Computed values

Calculations on Mn$_{2}$CdGa (P4/mmm, no. 123) with r2SCAN yield a magnetic moment of 1.90 Bohr magnetons per atom.
With PBE+D3, we obtain for chromic sulphate (R-3, no. 148) (remark: D3 may have made this false; in its own antiferromagnetic order) a magnetic moment of 0.00 Bohr magnetons per atom.
With r2SCAN, we obtain for CsDySb$_{2}$Te$_{5}$ (Pnma, no. 62) (remark: 4f moments left out) a magnetic moment of 0.00 Bohr magnetons per atom.
Calculations on RuPtAgAl (F-43m, no. 216) with PBEsol yield a magnetic moment of 0.18 Bohr magnetons per atom.
Calculations on Sr2NbO4 (I4/mmm) with r2SCAN yield a magnetic moment of 0.00 Bohr magnetons per atom.
Calculations on Ti$_{5}$In$_{2}$Ga (I4/mmm, no. 139) with r2SCAN yield a magnetic moment of 0.00 Bohr magnetons per atom.
With HSE06, we obtain for KPd$_{2}$O$_{3}$ (R-3m, no. 166) a magnetic moment of 0.00 Bohr magnetons per atom.
With r2SCAN, we obtain for Sc5Sn3 (P63/mcm) a magnetic moment of 0.00 Bohr magnetons per atom.
Calculations on MnCo$_{2}$Al$_{3}$ (110) (P4/mmm, no. 123) (8.0 Å film) with PBEsol yield a magnetic moment of 0.42 Bohr magnetons per atom.
Calculations on the (100) surface of WFe2Ni (I-4m2) (3.6 Å film) with PBEsol+SOC yield a magnetic moment of 1.27 Bohr magnetons per atom.
Calculations on a (100)-oriented film of TiAu (about 14 Å thick) with r2SCAN yield a magnetic moment of 0.62 Bohr magnetons per atom.
Calculations on cadmium thiochromite thiospinel with rev-vdW-DF2 yield a magnetic moment of 0.86 Bohr magnetons per atom. Measurements on CdCr2S4 (Fd-3m) find a saturation moment per atom of 0.843 μB (spinel).
Calculations on TiVMo$_{2}$O$_{6}$ (R3, no. 146) (+2% uniaxial strain along [0001], other dimensions held) with PBEsol (remark: doubtful) yield a magnetic moment of 0.09 Bohr magnetons per atom.
Calculations on Mn2Pd6Cu (Fmmm) with r2SCAN yield a magnetic moment of 0.00 Bohr magnetons per atom.
With r2SCAN+rVV10, we obtain for Y$_{3}$GaS (Cmcm, no. 63) a magnetic moment of 0.11 Bohr magnetons per atom.
With LDA, we obtain for FeAgO$_{4}$ (I-4, no. 82) (+0.8% biaxial strain in the (100) plane) a magnetic moment of 0.15 Bohr magnetons per atom.
Calculations on Cr$_{2}$FeC$_{2}$ (Cmcm, no. 63) with r2SCAN yield a magnetic moment of 0.00 Bohr magnetons per atom.
Calculations on Sc$_{8}$Hf (I4/mmm, no. 139) with r2SCAN yield a magnetic moment of 0.00 Bohr magnetons per atom.
With r2SCAN+D3, we obtain for NaCrSi2O6 (C2/c) a magnetic moment of 0.30 Bohr magnetons per atom.
Calculations on MgCu$_{2}$Ge (Cmcm, no. 63) with r2SCAN yield a magnetic moment of 0.00 Bohr magnetons per atom.
Calculations on MnCu$_{5}$As (P4/mmm, no. 123) (at 20 GPa) with SCAN+rVV10 yield a magnetic moment of 0.61 Bohr magnetons per atom.
Calculations on Sr2TaMoO6 (I4/m) with r2SCAN+U yield a magnetic moment of 0.00 Bohr magnetons per atom.
Calculations on Pd$_{7}$InAs$_{2}$ (I4/mmm, no. 139) with r2SCAN+rVV10 yield a magnetic moment of 0.00 Bohr magnetons per atom.
Calculations on Gd$_{5}$Si$_{4}$ (Pnma, no. 62) with r2SCAN yield a magnetic moment of 4.22 Bohr magnetons per atom. When Gd5Si4 (Pnma) is measured, the saturation moment per atom is 4.02 μB (maximum observed, may be below full saturation).